Simulation summary

Q: What does PBEsol+SOC give for TaPd3 (Pmmn)?
A: The density of electronic states g(E) within roughly 0.2 eV on either side of the Fermi level is 0.536 states/eV per atom.

Q: What does HSE give for Cl_Se-Cl_Se in cubic zinc(II) selenide (remark: the host may rearrange around Cl_Se–Cl_Se(0))?
A: The metastable (0/+) level relative to the valence band maximum is 1.72 eV and the metastable (0/+) level's depth below the conduction band minimum is 0.69 eV.